Computed values

Task: estimate the r²SCAN+D3(BJ)-ATM result for Mg2SiGeO6 (space group No. 12).
Answer: direction-averaged optical dielectric constant 3.411 and static refractive index n(0) averaged over directions 1.847

Task: estimate the PBEsol result for K5H4Br (space group No. 71).
Answer: direction-averaged optical dielectric constant 2.783 and static refractive index n(0) averaged over directions 1.668

Task: estimate the PBEsol result for Rb2SnCl4Br2 (space group No. 139).
Answer: direction-averaged optical dielectric constant 3.159 and static refractive index n(0) averaged over directions 1.777

Q: What does PBEsol give for Cs3KAg2Sb2 (space group No. 6) (remark: doubtful)?
A: The direction-averaged optical dielectric constant is 7.277 and the static refractive index n(0) averaged over directions is 2.697.

Q: What does PBEsol give for HfZrO4 (HZO) (space group No. 88) ((001)-plane biaxial strain: +1%)?
A: The direction-averaged optical dielectric constant is 5.378, the static refractive index n(0) averaged over directions is 2.319 and the Δn (n_e − n_o) is -0.140.

Q: What does N12 give for BaB2ZrS3O3 (space group No. 1)?
A: The direction-averaged optical dielectric constant is 4.713 and the static refractive index n(0) averaged over directions is 2.171.

Task: estimate the r²SCAN+D3(BJ)-ATM result for ScAl2F9 (space group No. 164).
Answer: direction-averaged optical dielectric constant 1.957, static refractive index n(0) averaged over directions 1.399 and Δn (n_e − n_o) 0.005

Task: estimate the r2SCAN result for BaS3 (barium trisulfide) (space group No. 41).
Answer: direction-averaged optical dielectric constant 4.529 and static refractive index n(0) averaged over directions 2.128

Q: What does PBEsol give for BeCd2Te3 (space group P3m1) (+2.4% biaxial strain in the (0001) plane, other dimensions held) (remark: doubtful)?
A: The direction-averaged optical dielectric constant is 8.497 and the static refractive index n(0) averaged over directions is 2.915.

Task: estimate the PBEsol result for Fr2ZrH6 (space group No. 164) (remark: doubtful).
Answer: direction-averaged optical dielectric constant 5.376 and static refractive index n(0) averaged over directions 2.319

Q: What does r²SCAN+D3(BJ) give for Sr2Sc2O5 (space group C2/m)?
A: The direction-averaged optical dielectric constant is 3.730 and the static refractive index n(0) averaged over directions is 1.931.

Q: What does N12 give for Mg2SeTe (space group No. 123) (remark: doubtful)?
A: The direction-averaged optical dielectric constant is 8.132 and the static refractive index n(0) averaged over directions is 2.852.

Q: What does GAM give for HgBe4S5 (space group No. 119) ([110] axis strained by -3%, remaining dimensions unchanged)?
A: The direction-averaged optical dielectric constant is 5.719 and the static refractive index n(0) averaged over directions is 2.392.

Q: What does PBEsol give for Ca2PtSe (space group No. 123) (remark: doubtful)?
A: The direction-averaged optical dielectric constant is 10.19 and the static refractive index n(0) averaged over directions is 3.193.

Q: What does EV93 give for NaLa2NbO6 (space group R3)?
A: The direction-averaged optical dielectric constant is 4.461, the static refractive index n(0) averaged over directions is 2.112 and the Δn (n_e − n_o) is -0.071.

Q: What does r2SCAN give for CsRb3TlBr5 (space group P1)?
A: The direction-averaged optical dielectric constant is 2.734 and the static refractive index n(0) averaged over directions is 1.654.

Q: What does r2SCAN give for Cs2SI2Cl2Br2 (space group No. 69) (remark: doubtful)?
A: The direction-averaged optical dielectric constant is 6.038 and the static refractive index n(0) averaged over directions is 2.457.

Task: estimate the LDA result for MgSnF6 (space group Fm-3m) (at 16 GPa).
Answer: direction-averaged optical dielectric constant 1.990, static refractive index n(0) averaged over directions 1.411 and Δn (n_e − n_o) 0.000

Task: estimate the SG4 result for MgCd3S3Se (space group P3m1) (at 1 GPa) (remark: doubtful).
Answer: direction-averaged optical dielectric constant 5.827 and static refractive index n(0) averaged over directions 2.414

Task: estimate the HLE16 result for titanite-type CaAlTaO5.
Answer: direction-averaged optical dielectric constant 3.620 and static refractive index n(0) averaged over directions 1.903

Task: estimate the PBEsol result for Ir2BiSbP2 (space group P21) (remark: doubtful).
Answer: direction-averaged optical dielectric constant 24.05 and static refractive index n(0) averaged over directions 4.904

Q: What does PBEsol give for K2Ba2BiSb (space group No. 115) ((100)-plane biaxial strain: -2.25%) (remark: doubtful)?
A: The direction-averaged optical dielectric constant is 6.573 and the static refractive index n(0) averaged over directions is 2.564.

Q: What does HLE16 give for Cs3KH4O4 (space group No. 1)?
A: The direction-averaged optical dielectric constant is 2.275 and the static refractive index n(0) averaged over directions is 1.508.

Q: What does PBEsol give for CsRbOsO2F4 (space group Cm) (+3% biaxial strain in the (001) plane, other dimensions held) (remark: doubtful)?
A: The direction-averaged optical dielectric constant is 2.589 and the static refractive index n(0) averaged over directions is 1.609.